First-principles data

compound, symmetry, case, method, remark, result, observed
Ni2YGeAs, #107, -, PET-OMat-S (machine-learned potential), -, single-crystal elastic constant C44 56.07 GPa; Poisson's ratio from the Hill-averaged bulk and shear moduli 0.318; polycrystalline longitudinal elastic wave velocity vl 4.930 km s⁻¹; polycrystalline shear wave velocity 2.545 km s⁻¹; Debye temperature from elastic wave velocities 335.9 K, -
Ti2MgC, #160, -, SevenNet-0 (machine-learned potential), -, single-crystal elastic constant C44 23.67 GPa; Poisson's ratio from the Hill-averaged bulk and shear moduli 0.305, -
Au2AgCo3Sb6, #148, -, PET-OMat-S (machine-learned potential), -, single-crystal elastic constant C44 30.28 GPa; Poisson's ratio from the Hill-averaged bulk and shear moduli 0.341; polycrystalline longitudinal elastic wave velocity vl 3.753 km s⁻¹; polycrystalline shear wave velocity 1.845 km s⁻¹; Debye temperature from elastic wave velocities 226.0 K, -
CuIr2Ti, #123, -, PET-OMat-S (machine-learned potential), -, single-crystal elastic constant C44 140.5 GPa; highest zone-center phonon frequency of the computed cell 222.3 1/cm; Poisson's ratio from the Hill-averaged bulk and shear moduli 0.307; polycrystalline longitudinal elastic wave velocity vl 4.979 km s⁻¹; polycrystalline shear wave velocity 2.629 km s⁻¹; Debye temperature from elastic wave velocities 363.2 K, -
Cu3Pd3Cr, #176, -, PET-OMat-S (machine-learned potential), not the ground state, single-crystal elastic constant C44 29.21 GPa; Poisson's ratio from the Hill-averaged bulk and shear moduli 0.379; polycrystalline longitudinal elastic wave velocity vl 4.451 km s⁻¹; polycrystalline shear wave velocity 1.965 km s⁻¹; Debye temperature from elastic wave velocities 275.1 K, -
PoCl2, #123, initially P4/mmm, LDA, -, single-crystal elastic constant C44 -2.18 GPa, -
Cu3AgPd2, #123, -, PET-OMat-S (machine-learned potential), -, single-crystal elastic constant C44 83.54 GPa; Poisson's ratio from the Hill-averaged bulk and shear moduli 0.381, -
GaRhSr, #129, -, MACE-MPA-0 (machine-learned potential), -, single-crystal elastic constant C44 21.94 GPa; Poisson's ratio from the Hill-averaged bulk and shear moduli 0.208; polycrystalline longitudinal elastic wave velocity vl 3.171 km s⁻¹; polycrystalline shear wave velocity 1.925 km s⁻¹; Debye temperature from elastic wave velocities 217.5 K, -
titanium monocarbide, #187, -, MACE-MPA-0 (machine-learned potential), doubtful: the cell is unstable against strain in DFT, single-crystal elastic constant C44 5.85 GPa; Poisson's ratio from the Hill-averaged bulk and shear moduli 0.429, TiC (phase not stated): Poisson's ratio = 0.19 (near-stoichiometric)
aluminum monosulfide, #164, -, PET-OMAD-S+D3(BJ) (machine-learned potential), -, single-crystal elastic constant C44 15.37 GPa; Poisson's ratio from the Hill-averaged bulk and shear moduli 0.242, -
Na2ThSb2, P-3m1, -, MACE-MPA-0 (machine-learned potential), -, single-crystal elastic constant C44 20.98 GPa; Poisson's ratio from the Hill-averaged bulk and shear moduli 0.296; polycrystalline longitudinal elastic wave velocity vl 3.508 km s⁻¹; polycrystalline shear wave velocity 1.888 km s⁻¹; Debye temperature from elastic wave velocities 197.9 K, -
In6N4PAs, #156, -, GGA-PBEsol, -, single-crystal elastic constant C44 29.07 GPa; Poisson's ratio from the Hill-averaged bulk and shear moduli 0.329; empirically estimated Vickers hardness 5.570 GPa; polycrystalline longitudinal elastic wave velocity vl 4.792 km s⁻¹; polycrystalline shear wave velocity 2.420 km s⁻¹; Debye temperature from elastic wave velocities 304.4 K, -
CdCaBr2, #166, -, WC, -, single-crystal elastic constant C44 -0.95 GPa, -
InPt5Co4, #123, -, PET-OMat-S (machine-learned potential), -, single-crystal elastic constant C44 74.02 GPa; Poisson's ratio from the Hill-averaged bulk and shear moduli 0.324; polycrystalline longitudinal elastic wave velocity vl 4.227 km s⁻¹; polycrystalline shear wave velocity 2.155 km s⁻¹; Debye temperature from elastic wave velocities 295.7 K, -
CsNCO, R3m, -, SevenNet-0 (machine-learned potential), -, single-crystal elastic constant C44 2.88 GPa; Poisson's ratio from the Hill-averaged bulk and shear moduli 0.403; polycrystalline longitudinal elastic wave velocity vl 2.718 km s⁻¹; polycrystalline shear wave velocity 1.095 km s⁻¹; Debye temperature from elastic wave velocities 122.9 K, -
SnGe3Pb6, #119, -, PET-OMAD-S (machine-learned potential), -, single-crystal elastic constant C44 17.53 GPa; Poisson's ratio from the Hill-averaged bulk and shear moduli 0.340; polycrystalline longitudinal elastic wave velocity vl 2.659 km s⁻¹; polycrystalline shear wave velocity 1.308 km s⁻¹; Debye temperature from elastic wave velocities 134.0 K, -
Sr3ZnAl3Si2, P-62m, -, GGA-PBEsol, -, single-crystal elastic constant C44 51.71 GPa; Poisson's ratio from the Hill-averaged bulk and shear moduli 0.234; polycrystalline longitudinal elastic wave velocity vl 5.177 km s⁻¹; polycrystalline shear wave velocity 3.051 km s⁻¹; Debye temperature from elastic wave velocities 356.8 K, -
BiMn2, #129, -, PET-OMat-S (machine-learned potential), not the ground state, single-crystal elastic constant C44 24.93 GPa; Poisson's ratio from the Hill-averaged bulk and shear moduli 0.300; polycrystalline longitudinal elastic wave velocity vl 3.080 km s⁻¹; polycrystalline shear wave velocity 1.645 km s⁻¹; Debye temperature from elastic wave velocities 204.9 K, -
CrAu5, P4/mmm, -, MACE-MPA-0 (machine-learned potential), not the ground state, single-crystal elastic constant C44 40.56 GPa; Poisson's ratio from the Hill-averaged bulk and shear moduli 0.419; polycrystalline longitudinal elastic wave velocity vl 3.109 km s⁻¹; polycrystalline shear wave velocity 1.157 km s⁻¹; Debye temperature from elastic wave velocities 149.8 K, -
Hf2WCu, P4/mmm, -, PET-OMAD-S (machine-learned potential), -, single-crystal elastic constant C44 55.84 GPa; Poisson's ratio from the Hill-averaged bulk and shear moduli 0.359; polycrystalline longitudinal elastic wave velocity vl 3.657 km s⁻¹; polycrystalline shear wave velocity 1.715 km s⁻¹; Debye temperature from elastic wave velocities 222.2 K, -
Al3P2Bi, P-4m2, -, GGA-PBEsol, -, single-crystal elastic constant C44 40.71 GPa; Poisson's ratio from the Hill-averaged bulk and shear moduli 0.298; polycrystalline longitudinal elastic wave velocity vl 5.197 km s⁻¹; polycrystalline shear wave velocity 2.788 km s⁻¹; Debye temperature from elastic wave velocities 322.4 K, -
BiAg3S4, #121, -, SevenNet-0 (machine-learned potential), doubtful: it relaxed to a cell whose proportions differ from the given one's by over 8%, single-crystal elastic constant C44 8.52 GPa; Poisson's ratio from the Hill-averaged bulk and shear moduli 0.452; polycrystalline longitudinal elastic wave velocity vl 3.285 km s⁻¹; polycrystalline shear wave velocity 0.969 km s⁻¹; Debye temperature from elastic wave velocities 112.0 K, -
Co10WNb, #149, -, SevenNet-0 (machine-learned potential), -, single-crystal elastic constant C44 58.54 GPa; Poisson's ratio from the Hill-averaged bulk and shear moduli 0.366; polycrystalline longitudinal elastic wave velocity vl 5.444 km s⁻¹; polycrystalline shear wave velocity 2.506 km s⁻¹; Debye temperature from elastic wave velocities 370.4 K, -
LiAgGa2S4, I-42m, -, PET-MAD-S 1.6 (machine-learned potential), -, single-crystal elastic constant C44 25.16 GPa; Poisson's ratio from the Hill-averaged bulk and shear moduli 0.323; polycrystalline longitudinal elastic wave velocity vl 4.726 km s⁻¹; polycrystalline shear wave velocity 2.418 km s⁻¹; Debye temperature from elastic wave velocities 294.0 K, -
BiSnIn2Cu, #156, -, MACE-MPA-0 (machine-learned potential), -, single-crystal elastic constant C44 18.72 GPa; Poisson's ratio from the Hill-averaged bulk and shear moduli 0.372; polycrystalline longitudinal elastic wave velocity vl 2.716 km s⁻¹; polycrystalline shear wave velocity 1.226 km s⁻¹; Debye temperature from elastic wave velocities 137.8 K, -
Ni2MoZrGe4, #99, -, SevenNet-l3i5 (machine-learned potential), doubtful: it relaxed to a cell whose proportions differ from the given one's by over 8%, single-crystal elastic constant C44 62.70 GPa; Poisson's ratio from the Hill-averaged bulk and shear moduli 0.329; polycrystalline longitudinal elastic wave velocity vl 5.104 km s⁻¹; polycrystalline shear wave velocity 2.578 km s⁻¹; Debye temperature from elastic wave velocities 346.4 K, -
Mn3S2Se, #186, -, PET-OMat-S (machine-learned potential), -, single-crystal elastic constant C44 15.96 GPa; Poisson's ratio from the Hill-averaged bulk and shear moduli 0.348; polycrystalline longitudinal elastic wave velocity vl 4.667 km s⁻¹; polycrystalline shear wave velocity 2.254 km s⁻¹; Debye temperature from elastic wave velocities 262.6 K, -
WHfGeSi3, #99, -, PET-OMAD-S (machine-learned potential), -, single-crystal elastic constant C44 141.9 GPa; Poisson's ratio from the Hill-averaged bulk and shear moduli 0.224; polycrystalline longitudinal elastic wave velocity vl 5.688 km s⁻¹; polycrystalline shear wave velocity 3.390 km s⁻¹; Debye temperature from elastic wave velocities 453.9 K, -
AlCd3Pd4, #139, -, MACE-MPA-0 (machine-learned potential), -, single-crystal elastic constant C44 60.53 GPa; Poisson's ratio from the Hill-averaged bulk and shear moduli 0.363; polycrystalline longitudinal elastic wave velocity vl 3.984 km s⁻¹; polycrystalline shear wave velocity 1.845 km s⁻¹; Debye temperature from elastic wave velocities 241.4 K, -
CuGa2Te4, P-42m, -, PET-MAD-S 1.6 (machine-learned potential), -, single-crystal elastic constant C44 27.31 GPa; Poisson's ratio from the Hill-averaged bulk and shear moduli 0.289; polycrystalline longitudinal elastic wave velocity vl 3.262 km s⁻¹; polycrystalline shear wave velocity 1.776 km s⁻¹; Debye temperature from elastic wave velocities 190.8 K, -
Ru5W, #189, -, PET-OMAD-S (machine-learned potential), -, single-crystal elastic constant C44 146.4 GPa; Poisson's ratio from the Hill-averaged bulk and shear moduli 0.289; polycrystalline longitudinal elastic wave velocity vl 6.163 km s⁻¹; polycrystalline shear wave velocity 3.356 km s⁻¹; Debye temperature from elastic wave velocities 465.9 K, -
AlTlCu2Se4, #121, -, PET-OMat-S (machine-learned potential), -, single-crystal elastic constant C44 31.81 GPa; Poisson's ratio from the Hill-averaged bulk and shear moduli 0.322; polycrystalline longitudinal elastic wave velocity vl 3.790 km s⁻¹; polycrystalline shear wave velocity 1.942 km s⁻¹; Debye temperature from elastic wave velocities 223.7 K, -